First-principles data

[r2SCAN+U] double perovskite CaMnTi2O6 (P42mc), 600 K: frequency at 50% cumulative lattice thermal conductivity = 77 cm^-1, frequency at 90% cumulative lattice thermal conductivity = 306 cm^-1
[r2SCAN] ZnAl10O16 (R3m), 600 K: frequency at 50% cumulative lattice thermal conductivity = 103 cm^-1, frequency at 90% cumulative lattice thermal conductivity = 264 cm^-1
[r2SCAN+U] AgFeV2O7 (P-1), 300 K: frequency at 50% cumulative lattice thermal conductivity = 81 cm^-1, frequency at 90% cumulative lattice thermal conductivity = 331 cm^-1
[r2SCAN+rVV10] BaAu2SnS4 (I222), at 300 K: frequency at 50% cumulative lattice thermal conductivity = 27 cm^-1, frequency at 90% cumulative lattice thermal conductivity = 72 cm^-1